DFT results

| compound | symmetry | case | functional | remark | result | measured |
|---|---|---|---|---|---|---|
| tetragonal Lu$_{2}$Ba$_{3}$O$_{7}$ | I4/mmm | at 3 GPa | PET-MAD-S 1.6 (machine-learned potential) | - | min. optical phonon freq. at Γ (imag. as negative) 58.96 1/cm | - |
| KAgCrCl6 | C2 | - | r2SCAN+U+rVV10 | - | magnetic moment per atom 0.00 μ_B/atom | - |
| orthorhombic Nb$_{2}$TiB$_{4}$ | Immm | - | r²SCAN | - | CIELAB lightness 77; CIELAB a* 2; CIE b* 3; CIELAB chroma C* 4 | - |
| Sc4C2ON | I-4m2 | - | r²SCAN | - | R at λ = 450 nm 28 %; R at λ = 550 nm 32 %; R at λ = 633 nm 31 %; R at λ = 650 nm 31 % | - |
| orthorhombic AlCa$_{3}$As$_{3}$ | Pnma | free holes | HSE06+SOC | - | S (600 K, doping 1e+18 cm⁻³) 545 uV/K; S (600 K, doping 1e+19 cm⁻³) 351 uV/K; S (600 K, doping 1e+20 cm⁻³) 180 uV/K; S (600 K, doping 1e+21 cm⁻³) 63 uV/K | - |
| tetragonal NiTiGe | P4/nmm | - | MACE-MPA-0 (machine-learned potential) | - | bulk modulus B$_{0}$ 145 GPa | - |
| CuPt-ordered GaInSb$_{2}$ | R3m | - | r²SCAN | - | crystal density 5.543 g/cm3; average nearest-neighbor distance ⟨d$_{NN}$⟩ 2.705 Å; lattice parameter along the a axis 4.487 Å; c lattice constant 22.06 Å; closest interatomic contact involving gallium 2.656 Å | - |
| trigonal IrMnSrO$_{6}$ | P312 | - | r2SCAN+U and HSE06 | - | ν of the strongest IR band 469 1/cm; IR intensity of the most intense mode 6472 km/mol; total infrared absorption intensity 9547 km/mol; highest polar longitudinal optical phonon frequency 710 1/cm | - |
| Pm-3m PrMg(110) on Pnma GdGaO3(001) | - | - | r2SCAN+rVV10 | this method failed a lab check: work of separation | interface separation energy 2.54 J m⁻² | - |
| tetragonal TiCeKO$_{4}$ | P4/nmm | - | r2SCAN+U shifted to the HSE06 gap | - | n$_{o}$(589 nm) 2.05; n (E ∥ c, λ = 589 nm) 2.08 | - |
| Cmcm ZrSi2(010) on Fm-3m Co(100) | - | - | r2SCAN+rVV10 | - | interface separation energy 5.29 J m⁻²; minimum distance across the interface d$_{min}$ 2.31 Å; ΔΦ (ZrSi$_{2}$ relative to Co) 0.00 eV | - |
| tetragonal Cu$_{2}$NaCsSe$_{4}$ | I$\bar{4}$2m | - | a learned potential, on a structure that the potential relaxed and DFT didn't | - | MLIP-relaxed volume (no DFT relaxation) 27.99 Å^3/atom; E$_{f}$ (MLIP energy and geometry, not DFT-relaxed) -0.541 eV atom⁻¹; MLIP energy above competing phases (MLIP-relaxed structure, no DFT relaxation) 140 meV/atom | - |
| monoclinic Ca$_{2}$SiF$_{8}$ | C2/m | at 300 K | r²SCAN | - | lattice thermal conductivity 4.0 W m-1 K-1; κ$_{lat}$ without phonon-isotope scattering 4.0 W m-1 K-1; lattice contribution to the thermal conductivity with 100 nm grains 3.4 W m-1 K-1; lattice heat diffusivity 1.5 mm²/s; constant-volume volumetric heat capacity ρc_v 2.67 MJ/(m³ K) | - |
| rhombohedral Zr$_{3}$N$_{4}$ | R$\bar{3}$m | - | r²SCAN | - | computed minimum direct band gap 1.486 eV | Zr3N4 (cubic Th3P4 type, I-43d): band gap = 1.6 eV (direct; spectroscopy combined with theory, soft X-ray spectroscopy) |
| monoclinic Y$_{2}$CaTe$_{2}$Se$_{2}$ | P2/m | at 600 K | r2SCAN+rVV10 | - | a-axis κ$_{ph}$ within one 100 nm crystallite 1.8 W m-1 K-1; κ$_{L}$ along b in a single 100 nm grain 2.1 W m-1 K-1; c-axis lattice thermal conductivity of a single 100 nm grain 1.2 W m-1 K-1 | - |
| non-crystalline Si$_{0.3636}$N$_{0.1818}$O$_{0.4545}$ | - | Ag interstitial | HSE | this method failed its lab check in oxides; a learned potential made the glass; HSE06 spreads holes too much in silica; often metastable; the carrier often lies away from the defect | CTL standard deviation across sites, (+2/+1), relative to E$_{VBM}$ 0.19 eV | - |
| monoclinic SnGeS$_{3}$ | P2$_{1}$/c | - | r2SCAN+rVV10 shifted to the HSE06 gap | - | refractive index nearly perpendicular to (100) at a wavelength of 589 nm 2.87; refractive index at 589 nm at 8° to the c axis 2.97; n$_{b}$(589 nm) 3.05 | - |
| tetragonal Rh$_{9}$CrMg$_{2}$ | P4/mmm | - | r²SCAN | - | EFG V$_{zz}$ (Mg) 0.13 ×10²¹ V/m²; η of the EFG at Mg 0.00; magnitude of the Mg quadrupole coupling constant 0.615 MHz; highest Mg NQR frequency 0.185 MHz; EFG V$_{zz}$ (Cr) -0.75 ×10²¹ V/m²; η of the EFG at Cr 0.00 | - |
| tetragonal WCu$_{4}$O$_{5}$ | I$\bar{4}$ | temperature: 600, bands: hse06, carriers: holes, doping: 19 | strained cells' stresses (r2SCAN+U) | - | longitudinal modulus C$_{L}$ as entered in AMSET 37 GPa | - |
| rhombohedral SnIn$_{3}$Na$_{3}$S$_{8}$ | R$\bar{3}$m | - | HSE | - | computed E$_{gap}$ 2.47 eV | - |
| tetragonal AgCuSb | P4/nmm | - | GGA-PBEsol | - | E$_{f}$ 0.07 eV atom⁻¹ | - |
| orthorhombic AuCsP | Cmce | - | r2SCAN+rVV10 | - | electron density-of-states effective mass 1.4 m0; effective density of states in the conduction band at room temperature 4.3e+19 per cm³; CB1–CB2 separation 0.20 eV; effective mass of a hole (m*$_{h}$) 0.78 m0; hole DOS mass m$_{dh}$ 4.1 m0; valence band effective density of states N$_{v}$ at room temperature 2.1e+20 per cm³ | - |
| trigonal Zn$_{2}$CaCs$_{3}$F$_{9}$ | P$\bar{3}$m1 | - | HSE | - | computed E$_{g}$ (direct) 7.44 eV; computed energy gap including spin-orbit interaction 7.43 eV | - |
| tetragonal NbHf$_{2}$B$_{2}$ | P4/mbm | - | r²SCAN | - | σ$_{abs}$/V for a small spherical nanoparticle in water at λ = 400–700 nm 18 μm²/μm³; σ$_{abs}$/V for a small spherical nanoparticle in water at λ = 700–1350 nm 5.3 μm²/μm³ | - |